Calculated properties

formula, space group, functional, result
Sc3AuO, "Pm-3m, cubic", DFT (PBE), volume of the conventional unit cell 83.80 Å³; number of atoms in the cell 5
K2CeCoO4, "I-4, tetragonal", r2SCAN+U, volume of the conventional unit cell 277.4 Å³; number of atoms in the cell 16; volume per atom 17.34 Å³
Sc3S4, "C2/m, monoclinic", DFT (PBEsol), volume of the conventional unit cell (Z = 2) 270.4 Å³
SnSe2, Pbcn, rSCAN, volume of the conventional unit cell 357.7 Å³; number of formula units Z 4
MgBi2Te4, "R-3m, rhombohedral", r2SCAN+D3(BJ), volume of the conventional unit cell (hexagonal axes) 681.0 Å³; number of atoms in the cell 21
B4P2AsSb, "Pmm2, orthorhombic", GFN1-xTB (tight binding), volume of the conventional unit cell 106.3 Å³; number of formula units Z 1
WMo2, "Fmmm, orthorhombic", DFT (PBEsol), volume of the conventional unit cell 185.1 Å³; number of atoms in the cell 12
Pb2(VO)3(SeO3)5, "Pnma, orthorhombic", r2SCAN+D4, volume of the conventional unit cell (112 atoms) 1627 Å³
VMnSi, "P-62m, hexagonal", DFT (r2SCAN), volume of the conventional unit cell 114.8 Å³; number of atoms in the cell 9
Nb5In2Sn, I4/mmm, DFT (r2SCAN), volume of the conventional unit cell (Z = 2) 305.2 Å³
PbZn3Se2Te2, Amm2, DFT (r2SCAN), volume of the conventional unit cell 450.9 Å³; number of formula units Z 2
3R-silver nickel oxide, -, DFT (PBEsol), volume of the conventional unit cell (hexagonal axes) 133.1 Å³; number of atoms in the cell 12; volume per atom 11.09 Å³
TaWGe, "P-62m, hexagonal", DFT (r2SCAN), volume of the conventional unit cell (9 atoms) 143.3 Å³
Y4Mg2C, "Cmmm, orthorhombic", DFT (r2SCAN), volume of the conventional unit cell (14 atoms) 361.8 Å³
MgAgF4, "P21/c, monoclinic", SevenNet-l3i5 (machine-learned potential), volume of the conventional unit cell 158.8 Å³; number of formula units Z 2
hexagonal Pd2Ge, -, hybrid DFT (HSE06), volume of the conventional unit cell 134.2 Å³; number of formula units Z 3; volume per atom 14.92 Å³
SnMoSe3Te, "Pm, monoclinic", DFT (LDA), volume of the conventional unit cell (Z = 1) 142.8 Å³
Ca3Ni4As4, "Pmmm, orthorhombic", DFT (r2SCAN), volume of the conventional unit cell (11 atoms) 193.9 Å³; volume per atom 17.63 Å³
OsMnCoSi, "F-43m, cubic", DFT (r2SCAN), volume of the conventional unit cell 193.7 Å³; number of atoms in the cell 16; volume per atom 12.11 Å³
AsSb, "C2/m, monoclinic", r2SCAN+rVV10, volume of the conventional unit cell 210.3 Å³; number of formula units Z 4; volume per atom 26.29 Å³
Ag3BiO6, Cmmm, BEEF-vdW, volume of the conventional unit cell 286.6 Å³; number of formula units Z 2
Pb2TeS, "R-3m, rhombohedral", MACE-MPA-0 (machine-learned potential), "volume of the conventional unit cell (hexagonal axes, 12 atoms) 375.3 Å³"
KBaAlMoO6, "F-43m, cubic", DFT (r2SCAN), volume of the conventional unit cell (Z = 4) 475.2 Å³; volume per atom 11.88 Å³
silicon sesquitelluride, "P-3, trigonal", hybrid DFT (HSE06), volume of the conventional unit cell 1639 Å³; number of atoms in the cell 40